Compound	Symmetry	Functional	Cell volume (hexagonal axes) [Å³]	Number of formula units Z	Volume per atom [Å³]
BaYMg17	R3m	r2SCAN meta-GGA	1436	3	25.19